Cs2KMn3F12 (C2/c) / r2SCAN+U and HSE06 / wavenumber of the most intense infrared band: 624 1/cm / absolute infrared intensity of the most intense band: 729 km/mol / total integrated IR intensity: 4458 km/mol / highest LO frequency of the IR-active modes: 694 1/cm
FrZnCmSe3 (Cmcm, no. 63) / r2SCAN+rVV10 / electric field gradient V_zz at Fr: 13.3 ×10²¹ V/m² / Fr quadrupolar asymmetry parameter η_Q: 0.58 / electric field gradient V_zz at Zn: -4.14 ×10²¹ V/m² / Zn quadrupolar asymmetry parameter η_Q: 0.15 / abs(C_Q) for Zn: 12.2 MHz / highest NQR transition frequency for Zn: 3.65 MHz
CdMn7O12 (Im-3, no. 204) / r2SCAN+U / atomic volume: 10.1 A^3/atom
(001) MnGaSn surface (I4/mmm, no. 139), Sn termination above Ga / r2SCAN meta-GGA / magnetic moment within the atomic spheres of the uppermost Mn atoms: 3.72 Bohr magnetons
La3CoSn (P-1, no. 2) / r2SCAN meta-GGA / magnetization M: 0.00 Bohr magnetons per atom
Mg4IrBi (C2/c, no. 15) / r2SCAN meta-GGA / real dielectric function ε_1(633 nm): 2.2 / imaginary permittivity ε″ at 633 nm: 15
BaLa3O3 (P4/nmm) / r2SCAN meta-GGA (remark: the magnetic order is undecided) / magnetization M: 0.03 Bohr magnetons per atom
CdZn5Se4Te2 (P31m), -0.8% biaxial strain in the (0001) plane / DFT-LDA / conduction-band effective mass: 0.08 mₑ
HfTiSi (P4/nmm), +2.4% uniaxial strain along [110], other dimensions held / MACE-MPA-0 (machine-learned potential) / lowest Γ-point phonon frequency excluding acoustic modes (imaginary reported as negative): 88.25 1/cm
Tl4HgU3O12 (Im-3m, no. 229) / r2SCAN shifted to the HSE06 gap / refractive index n (λ → ∞): 2.34 / high-frequency relative permittivity: 5.46 / RI at 589 nm: 2.44 / constringence: 16 / direct absorption edge (α = 1 μm⁻¹): 3.39 eV / calculated E_onset − E_g: 0.62 eV
Ba2Si (Pnma), Al on Si's site, in the growth that favours it most / r2SCAN with HSE06 band edges / energy of formation for net charge +1 with the electron chemical potential at the VBM: 0.62 eV / energy of formation for net charge 0 with the electron chemical potential at the VBM: 0.49 eV / energy of formation for net charge -1 with the electron chemical potential at the VBM: 0.82 eV
BiRuSe (P2_1/c, no. 14), V_Bi / r2SCAN with HSE06 band edges / number of unpaired electrons in the 0 charge state: 1 / number of unpaired electrons in the -1 charge state: 2